YIn2F4 (No. 139); r2SCAN; imaginary part of the dielectric constant due to interband transitions at 0.5 eV 0.01; imaginary part of the dielectric constant due to interband transitions at 0.75 eV 3.5; imaginary part of the dielectric constant due to interband transitions at 1 eV 9.6; imaginary part of the dielectric constant due to interband transitions at 1.25 eV 7.6; imaginary part of the dielectric constant due to interband transitions at 1.5 eV 3.0; imaginary part of the dielectric constant due to interband transitions at 2 eV 1.1
La9Ga4 (I4/m); r2SCAN; imaginary part of the dielectric constant due to interband transitions at 0.5 eV 68; imaginary part of the dielectric constant due to interband transitions at 0.75 eV 46; imaginary part of the dielectric constant due to interband transitions at 1 eV 40; imaginary part of the dielectric constant due to interband transitions at 1.25 eV 37; imaginary part of the dielectric constant due to interband transitions at 1.5 eV 33; imaginary part of the dielectric constant due to interband transitions at 2 eV 26
L12 Pd3Au (No. 221); r2SCAN; imaginary part of the dielectric constant due to interband transitions at 3 eV 9.3; imaginary part of the dielectric constant due to interband transitions at 5 eV 4.7
Pt6AuAl (No. 123); r2SCAN; imaginary part of the dielectric constant due to interband transitions at 0.5 eV 100; imaginary part of the dielectric constant due to interband transitions at 0.75 eV 63; imaginary part of the dielectric constant due to interband transitions at 1 eV 39; imaginary part of the dielectric constant due to interband transitions at 1.25 eV 31; imaginary part of the dielectric constant due to interband transitions at 1.5 eV 26; imaginary part of the dielectric constant due to interband transitions at 2 eV 23
Ca3Zn4Ga2 (No. 12); r2SCAN; imaginary part of the dielectric constant due to interband transitions at 3 eV 9.9; imaginary part of the dielectric constant due to interband transitions at 5 eV 4.8
NaSnS2 (R-3m); r2SCAN; imaginary part of the dielectric constant due to interband transitions at 3 eV 6.0; imaginary part of the dielectric constant due to interband transitions at 5 eV 14
CaLa2Mg (No. 123); r2SCAN; imaginary part of the dielectric constant due to interband transitions at 3 eV 7.0; imaginary part of the dielectric constant due to interband transitions at 5 eV 3.1
TiNiRhAu (Pmmm); r2SCAN; imaginary part of the dielectric constant due to interband transitions at 0.5 eV 10; imaginary part of the dielectric constant due to interband transitions at 0.75 eV 20; imaginary part of the dielectric constant due to interband transitions at 1 eV 34; imaginary part of the dielectric constant due to interband transitions at 1.25 eV 38; imaginary part of the dielectric constant due to interband transitions at 1.5 eV 46; imaginary part of the dielectric constant due to interband transitions at 2 eV 51
Mg2Ti2Ir3 (No. 166); r2SCAN; imaginary part of the dielectric constant due to interband transitions at 3 eV 20; imaginary part of the dielectric constant due to interband transitions at 5 eV 10
Ca2Rh2As (No. 15); r2SCAN; imaginary part of the dielectric constant due to interband transitions at 0.5 eV 36; imaginary part of the dielectric constant due to interband transitions at 0.75 eV 34; imaginary part of the dielectric constant due to interband transitions at 1 eV 28; imaginary part of the dielectric constant due to interband transitions at 1.25 eV 23; imaginary part of the dielectric constant due to interband transitions at 1.5 eV 21; imaginary part of the dielectric constant due to interband transitions at 2 eV 16
Pd5Zn (No. 12); r2SCAN; imaginary part of the dielectric constant due to interband transitions at 0.5 eV 104; imaginary part of the dielectric constant due to interband transitions at 0.75 eV 63; imaginary part of the dielectric constant due to interband transitions at 1 eV 43; imaginary part of the dielectric constant due to interband transitions at 1.25 eV 32; imaginary part of the dielectric constant due to interband transitions at 1.5 eV 26; imaginary part of the dielectric constant due to interband transitions at 2 eV 17
τ-MnAl; r2SCAN; imaginary part of the dielectric constant due to interband transitions at 0.5 eV 43; imaginary part of the dielectric constant due to interband transitions at 0.75 eV 43; imaginary part of the dielectric constant due to interband transitions at 1 eV 33; imaginary part of the dielectric constant due to interband transitions at 1.25 eV 30; imaginary part of the dielectric constant due to interband transitions at 1.5 eV 23; imaginary part of the dielectric constant due to interband transitions at 2 eV 18
YIrGa2 (No. 63); r2SCAN; imaginary part of the dielectric constant due to interband transitions at 3 eV 14; imaginary part of the dielectric constant due to interband transitions at 5 eV 9.8
Nb4VB6 (No. 65); r2SCAN; imaginary part of the dielectric constant due to interband transitions at 0.5 eV 70; imaginary part of the dielectric constant due to interband transitions at 0.75 eV 38; imaginary part of the dielectric constant due to interband transitions at 1 eV 34; imaginary part of the dielectric constant due to interband transitions at 1.25 eV 29; imaginary part of the dielectric constant due to interband transitions at 1.5 eV 26; imaginary part of the dielectric constant due to interband transitions at 2 eV 20
Y3RhAg (No. 12); r2SCAN; imaginary part of the dielectric constant due to interband transitions at 3 eV 10; imaginary part of the dielectric constant due to interband transitions at 5 eV 6.0
As2Se (No. 164); r2SCAN+rVV10; imaginary part of the dielectric constant due to interband transitions at 3 eV 27; imaginary part of the dielectric constant due to interband transitions at 5 eV 6.3